Computed values

## monoclinic Ca2(O2)Br2 (C2/m, monoclinic)
DFT-HSE06 results
computed Eg (monolayer): 4.56 eV

## tetragonal ZnCdTe2 (P-4m2, tetragonal), -1.5% [110] uniaxial strain
DFT-r2SCAN results
mean ε_trans: 0.571 %